Computed values

Within r2SCAN+rVV10, an AlN (10-10)/RuO2 (110) junction (remark: this method missed its lab check) is found to have a static permittivity of the film along the normal of 7.89.
The 121Sb Mössbauer spectrum of ZnSb2O3Cl2 (space group #62) was studied in r2SCAN+rVV10, where its mean isomer shift against InSb equals -4.05 mm/s.
Within DFT-r2SCAN, Ir2CuO5 (space group #194) (remark: the magnetic order is undecided) is found to have a largest atomic moment of 0.52 μB, a magnetisation of 0.31 T, a size of the spin polarisation at Fermi level of 41 % and a lead of parallel spins over the best other order of 0.0 meV per magnetic atom.
Within DFT-r2SCAN, Zn2Cu9Ba3 (space group #71) is found to have a states at the Fermi level per eV per atom of its element (Ba 5d) of 0.61, a states at the Fermi level per eV per atom of its element (Cu 3d) of 0.071 and a states at the Fermi level per eV per atom of its element (Zn 3d) of 0.007.
Ge2SnSSe2 (space group #5) (C2 ordering, 56% unlike pairs) was studied in DFT-PBEsol (remark: doubtful: it relaxed to a cell whose proportions differ from the given one's by over 8%), where its formation energy equals -0.30 eV/atom.
C10H10CrO5S (space group #2) was studied in r2SCAN+rVV10, where its quadrupole coupling size (S) equals 26.0 MHz and its highest NQR line (S) equals 13.1 MHz.
Tl2MnCr2Se6 (space group C2/m) was studied in DFT-r2SCAN, where its sizes of spin moments (with spin-orbit coupling, Mn) equals 3.51 μB, its sizes of spin moments (with spin-orbit coupling, Cr) equals 2.93 μB and its net spin moment (with spin-orbit coupling) equals 9.05 μB per formula unit.
A fluorine atom occupying a selenium lattice site (FSe) in ThCuTlSe3 (space group #63) (8f site at (0, 0.37, 0.57), most favorable growth conditions for the defect) was studied in r2SCAN+rVV10 with HSE06 band edges, where its formation energy with Fermi level at valence band top (charge +1) equals 0.14 eV, its formation energy with Fermi level at valence band top (charge 0) equals 2.10 eV, its formation energy with Fermi level at valence band top (charge -1) equals 3.81 eV, its formation energy with Fermi level at valence band top (charge -2) equals 6.18 eV and its formation energy with Fermi level at valence band top (charge -3) equals 8.96 eV.